Calculated properties

crystal  symmetry  system  method  remark  result
Y3Ga  P4/mmm  -  PBEsol  -  ΔHf -0.31 eV/atom
trigonal GaGeO3  P-31m, trigonal  temperature: 300  PBEsol  -  κL in the highest-conductivity direction (BTE, PBEsol, 300 K) 26.73 W/m·K; orientation-averaged κph at room temperature with all elements monoisotopic, from PBEsol Boltzmann transport 24.15 W/m·K; 4ph share of the total scattering rate of heat-carrying phonons in a PBEsol phonon BTE calculation at room temperature 3.5 %; thermal-conductivity-weighted median phonon mean free path Λ50 at room temperature (Boltzmann transport, PBEsol) 170.3 nm; a-axis lattice thermal conductivity at room temperature (BTE, PBEsol) 26.73 W/m·K; κph,b (300 K, PBEsol BTE) 26.73 W/m·K
rhombohedral Y6TeS12  R-3, rhombohedral  -  r²SCAN  -  total DOS at the Fermi energy calculated with SOC 0.14 per eV per atom
interface between Ag (001) and LaOCl (001) (matlockite structure)  -  -  r2SCAN+rVV10  this method failed a lab check: a work of adhesion's change between two substrates  work of separation 0.43 J m-2; work of adhesion (limited to the metal's work of cohesion) 0.43 J m-2; Young–Dupré contact angle 132 °
monoclinic KAcCuO3  C2/m, monoclinic  -  HSE06  -  calculated energy gap 3.16 eV
tetragonal PdCu4  I4/m, tetragonal  -  MEAM (force field)  -  lowest optical-branch frequency at the BZ center (negative for an imaginary mode) 153.9 1/cm
trigonal ordered AlP0.5As0.5  P3m1, trigonal  +1.2% equibiaxial strain in (0001)  PET-OMAD-S (machine-learned potential)  without LO-TO splitting  maximum zone-center phonon frequency (no LO-TO splitting) 402 1/cm
tetragonal Fe3Ni12Pt  P4/mmm, tetragonal  -  r²SCAN  -  magnetization M 1.15 Bohr magnetons per atom
tetragonal Hf2NbGa  P4/mmm, tetragonal  -  r²SCAN  -  absorptive part of the interband relative permittivity at 3 eV 18; absorptive part of the interband relative permittivity at 5 eV 12
triclinic C13H8BrClFNO  P-1, triclinic  -  r2SCAN+rVV10  -  ⟨q_Bader⟩(F) -0.70 e
Ta4CN  C2/m  -  SevenNet-0 (machine-learned potential)  -  lowest optical-branch frequency at the BZ center (negative for an imaginary mode) 101.8 1/cm
Co5Zn  P-62m  -  r²SCAN  metallic, and in good metals electrons carry most of the heat  bulk-to-shear modulus ratio 2.31; longitudinal speed of sound 5.88 km s⁻¹; transverse sound velocity 3.08 km s⁻¹; mean sound speed 3.45 km s⁻¹; θ_Debye 461 K; lower limit of lattice thermal conductivity 1.4 W/m·K
CeOs4B4  P42/n  (001) surface, ending in Os2B2 over Ce  r²SCAN  -  outward displacement of the outermost Os atoms relative to the slab centre -0.18 Å; outward displacement of the outermost B atoms relative to the slab centre -0.16 Å
Li2BaMg10  Fmmm  (100) surface  r²SCAN  -  workfunction 3.10 eV
orthorhombic CsLuGeO4  Pna2_1, orthorhombic  -  r2SCANh  without LO-TO splitting  maximum zone-center phonon frequency (no LO-TO splitting) 906 1/cm
rhombohedral Sc2BiSe  R-3m, rhombohedral  -  r²SCAN  metallic, and in good metals electrons carry most of the heat  electronic thermal conductivity κe at room temperature estimated using the Wiedemann-Franz law 16 W/m·K; bulk-to-shear modulus ratio 1.65; longitudinal speed of sound 4.46 km s⁻¹; transverse sound velocity 2.58 km s⁻¹; mean sound speed 2.87 km s⁻¹; θ_Debye 298 K; lower limit of lattice thermal conductivity 0.65 W/m·K